Simulation summary

We ran SCAN+rVV10 on monoclinic Sn$_{2}$VSe$_{4}$Te$_{2}$ (C2/m) (remark: not the ground state) and found that its volume of the unit cell (Z = 2) is 458.0 Å³.

We ran r2SCAN+rVV10 on cubic PdSbAs (P2$_{1}$3) and found that its volume of the unit cell (12 atoms) is 244.6 Å³.